{"formula": "P2N6H10S", "sg": "P2_1/c, #14", "case": "S-on-N antisite defect (S_N), reduced coordinates (0.17, 0.62, 0.68), position 4e", "xc": "r2SCAN+rVV10 with HSE06 band edges", "charge-state transition level (0/-) referenced to the VBM [eV]": 3.01, "charge-state transition level (0/-) under the CBM [eV]": 2.64}
{"formula": "X1 phase yttrium orthosilicate", "case": "C at the O position (C_O), reduced coordinates (0.29, 0.07, 0.34), position 4e", "xc": "HSE", "charge-state transition level (4+/3+) referenced to the VBM [eV]": 2.43, "charge-state transition level (4+/3+) under the CBM [eV]": 4.09, "charge-state transition level (-/2-) referenced to the VBM [eV]": 3.99, "charge-state transition level (-/2-) under the CBM [eV]": 2.53}
{"formula": "Cu2BeSiS4", "sg": "I-42m, #121", "case": "Cu vacancy (V_Cu)", "xc": "HSE", "charge-state transition level (0/-) referenced to the VBM [eV]": 0.15, "charge-state transition level (0/-) under the CBM [eV]": 2.56}
{"formula": "Y6WO12", "sg": "R-3, #148", "case": "W-on-Y antisite defect (W_Y)", "xc": "HSE", "charge-state transition level (3+/2+) referenced to the VBM [eV]": 3.17, "charge-state transition level (3+/2+) under the CBM [eV]": 1.37, "charge-state transition level (2+/+) under the CBM [eV]": 1.21, "charge-state transition level (+/0) referenced to the VBM [eV]": 3.65, "charge-state transition level (+/0) under the CBM [eV]": 0.88}
{"formula": "Mg3(BO3)F3", "sg": "P63/m", "case": "O vacancy", "xc": "HSE", "remark": "further charges may be stable", "charge-state transition level (-/2-) referenced to the VBM [eV]": 6.93, "charge-state transition level (-/2-) under the CBM [eV]": 0.66}
{"formula": "wolframite-type magnesium molybdate", "case": "H in an interstitial position (H_i)", "xc": "r2SCAN with HSE06 band edges", "remark": "further charges may be stable", "charge-state transition level (+/0) referenced to the VBM [eV]": 3.06, "charge-state transition level (+/0) under the CBM [eV]": 0.89}
{"formula": "2H-tungsten disulfide", "sg": "P6_3/mmc, #194", "case": "Cl–O complex (Cl_S–O_S)", "xc": "HSE", "remark": "at or just beyond a band edge in HSE06", "charge-state transition level (0/-) referenced to the VBM [eV]": 1.55, "charge-state transition level (0/-) under the CBM [eV]": -0.04}
{"formula": "ZnBeSe2", "sg": "I-42d, #122", "case": "Se-on-Zn antisite defect (Se_Zn)", "xc": "r2SCAN with HSE06 band edges", "charge-state transition level (-/2-) referenced to the VBM [eV]": 2.45, "charge-state transition level (-/2-) under the CBM [eV]": 1.16}
{"formula": "Cu2CdGeSe3S", "sg": "Cm", "case": "In on Cd's site", "xc": "r2SCAN with HSE06 band edges", "charge-state transition level (+/0) referenced to the VBM [eV]": 1.01, "charge-state transition level (+/0) under the CBM [eV]": 0.01}
{"formula": "hexagonal magnesium boron nitride", "case": "B-on-N antisite defect (B_N), reduced coordinates (0, 0, 0.08), position 4e", "xc": "HSE", "remark": "further charges may be stable", "charge-state transition level (0/-) referenced to the VBM [eV]": 1.56, "charge-state transition level (0/-) under the CBM [eV]": 0.97, "charge-state transition level (-/2-) referenced to the VBM [eV]": 2.42, "charge-state transition level (-/2-) under the CBM [eV]": 0.11}
{"formula": "C", "sg": "Fd-3m", "case": "P on C's site next to a vacancy of C", "xc": "r²SCAN", "charge-state transition level (+/0) referenced to the VBM [eV]": -0.07, "charge-state transition level (0/-) referenced to the VBM [eV]": 0.66}
{"formula": "La3BeAlS7", "sg": "P63", "case": "Be vacancy", "xc": "HSE", "remark": "further charges may be stable", "charge-state transition level (4+/2+) referenced to the VBM [eV]": 0.58, "charge-state transition level (4+/2+) under the CBM [eV]": 2.43, "charge-state transition level (2+/0) referenced to the VBM [eV]": 0.93, "charge-state transition level (2+/0) under the CBM [eV]": 2.08, "charge-state transition level (0/2-) referenced to the VBM [eV]": 1.27, "charge-state transition level (0/2-) under the CBM [eV]": 1.74}
{"formula": "indium tellurate", "sg": "P321, #150", "case": "Mg at the In position (Mg_In), 3f site at (0.71, 0, 0.5)", "xc": "r2SCAN with HSE06 band edges", "remark": "further charges may be stable", "charge-state transition level (0/-) referenced to the VBM [eV]": 1.29, "charge-state transition level (0/-) under the CBM [eV]": 1.80}
{"formula": "ringwoodite (magnesium orthosilicate)", "case": "Li at the Mg position (Li_Mg)", "xc": "HSE", "remark": "further charges may be stable", "charge-state transition level (0/-) referenced to the VBM [eV]": 0.99, "charge-state transition level (0/-) under the CBM [eV]": 5.99}
{"formula": "MgHgSi2P4", "sg": "I-4, #82", "case": "Al at the Si position (Al_Si), Wyckoff 2b, (x, y, z) = (0, 0, 0.5)", "xc": "r2SCAN with HSE06 band edges", "charge-state transition level (0/-) referenced to the VBM [eV]": 0.16, "charge-state transition level (0/-) under the CBM [eV]": 2.04}
{"formula": "ordered In0.25Al0.75P", "sg": "P-43m, #215", "case": "Si at the Al position (Si_Al)", "xc": "DD-RSH-CAM", "charge-state transition level (+/0) referenced to the VBM [eV]": 2.48, "charge-state transition level (+/0) under the CBM [eV]": 0.08}